Calculated properties

## ScInN₂ (space group No. 156), uniaxial strain ε = -1.2% along [0001]
r2SCAN+rVV10 results
m_h* (harmonic average over directions): 0.595 mₑ

## BaZrO3 (space group I4/mcm), (001) surface, ending in BaO over ZrO2, from the bulk band edges
r2SCAN results
surface ionisation energy: 3.97 eV

## Tl₃Ce₃HfS₈ (space group No. 166)
r2SCAN+rVV10 shifted to the HSE06 gap results
calculated energy difference ΔE (absorption onset minus band gap): 0.13 eV
energy at which direct absorption first reaches 10 per micrometre: 4.12 eV
α_dir(589 nm): 1.0 per μm
ideal PCE at 0.5 μm absorber thickness (direct transitions only): 15.0 %

## RbAsS₂ (space group No. 9)
LDA results
Debye characteristic temperature from elastic data: 145.4 K

## AgInW₂O₈ (space group No. 13), F-for-O substitution (F_O), 4g site at (0.37, 0.4, 0.45)
r2SCAN with HSE06 band edges results
remark: further charges may be stable
(0/+) charge transition level above the VBM: 2.67 eV
(0/+) charge transition level below the CBM: 0.85 eV

## YNiB₂ (space group No. 38), uniaxial strain ε = +0.75% along [100]
CHGNet 0.3.0 (machine-learned potential) results
energy relative to the unstrained structure: 0.281 meV atom⁻¹
σ_uniaxial (tensile > 0): 0.919 GPa

## La₂Pt₄Zn₅ (space group No. 69)
r2SCAN results
electronic density of states N(E_F) with SO coupling: 0.37 per eV per atom
binding energy per atom relative to free atoms (SOC included): 4.02 eV atom⁻¹

## Sc₅ZrAu₆ (space group No. 71)
r2SCAN results
N(E_F): 0.67 per eV per atom

## SrMgZn10 (space group Pmmm)
r2SCAN results
partial DOS of Sr 4d states at E_F per eV and Sr atom: 0.80
partial DOS of Zn 3d states at E_F per eV and Zn atom: 0.007

## CsRb₃Cl₄ (space group No. 65)
HSE06 results
calculated electronic band gap: 6.27 eV

## ScTeSe4 (space group C2/m)
r2SCAN+rVV10 results
electronic density of states N(E_F) with SO coupling: 0.45 per eV per atom

## CoPtSe₄ (space group No. 13)
rVV10 results
average volume per atom: 20.2 Å^3/atom

## RbK₂NaBr₄ (space group No. 10)
PBEsol results
bulk elastic modulus: 16 GPa

## Ba2ZnAlF9 (space group Pnma)
r2SCAN results
F 2p electron count per atom (filled states): 5.8
occupied F 2p band center relative to the valence band maximum: -2.25 eV

## Fe₅Al₆ (space group No. 71)
PBEsol results
density of states within about 0.4 eV of the Fermi energy: 0.874 states/eV per atom
spin polarization ratio near the Fermi energy: -40.61 %
largest atomic spin magnetic moment: 1.791 μB

## ZnSeO₄·H₂O (space group No. 15)
r2SCAN results
magnitude of e²qQ/h at the H site: 0.215 MHz
frequency of the uppermost H NQR line: 0.165 MHz
EFG V_zz (Se): -2.08 ×10²¹ V/m²
quadrupole asymmetry parameter for selenium: 0.78

## Fr₂K₃H₅ (space group No. 12)
r2SCAN+rVV10 results
calculated electronic band gap: 3.01 eV

## KCu₂PdBr₈ (space group No. 2)
r2SCAN+U+rVV10 results
magnitude of e²qQ/h at the Cu site: 35.5 MHz
frequency of the uppermost Cu NQR line: 20.1 MHz

## C₁₂H₁₄O₄S (space group No. 4)
r2SCAN+rVV10 results
C 2p electron count per atom (filled states): 2.8
occupied C 2p band center relative to the valence band maximum: -4.29 eV
H 1s electron count per atom (filled states): 0.7
occupied H 1s band center relative to the valence band maximum: -4.89 eV
O 2p electron count per atom (filled states): 4.6
occupied O 2p band center relative to the valence band maximum: -3.35 eV

## YRh2Sn (space group I4/mmm), (100) surface, 6.7 Å film
TM results
work function: 3.72 eV

## MnAg₃Se₄ (space group No. 121), AFM, alternating (101) planes
EV93 results
largest atomic spin magnetic moment: 2.436 μB

## C8H17BrN2 (space group P21)
r2SCAN+rVV10 results
Br 4p electron count per atom (filled states): 5.7
occupied Br 4p band center relative to the valence band maximum: -0.34 eV

## YScIr2 (space group P4/mmm)
r2SCAN results
shortest Sc–Ir bond length: 2.79 angstrom
shortest Y–Ir bond length: 2.96 angstrom

## AgHg₂GaSe₂S₂ (space group No. 42)
TPSSh results
average volume per atom: 25.9 Å^3/atom